DFT results

Within r²SCAN, PtPd12Fe3 (P4/mmm, no. 123) is found to have a μ0M of 0.73 T and a Fermi-level spin polarization of -52 %.

Within r²SCAN, Rb2NiPu3O12 (R-3m) is found to have a μ0M of 0.23 T.

Within r²SCAN+rVV10, MnNiTe4 (P2/m, no. 10) is found to have a μ0M of 0.27 T and a Fermi-level spin polarization of 47 %.

Rb2NaVF6 (R-3m) was studied in r²SCAN+U, where its μ0M equals 0.15 T.

Within r²SCAN, CrW3Ta4 (P4/mmm, no. 123) is found to have a μ0M of 0.063 T and a Fermi-level spin polarization of -23 %.

Within r²SCAN, Ce3ONSe2 (C2/m) is found to have a μ0M of 0.22 T.